Crystal	Symmetry	Functional	Result
monoclinic CsSe8V5	C2/m	DFT-r2SCAN	energy above hull 4 meV/atom; cohesive energy 4.24 eV/atom; states at Fermi level 0.22 per eV per atom; unenhanced Sommerfeld coefficient 7.1 mJ/(mol K²); density 5.45 g/cm³
tetragonal Ru8W	I4/mmm	PBEsol+DMFT	electronic heat capacity coefficient γ 26.973 mJ/(mol K²)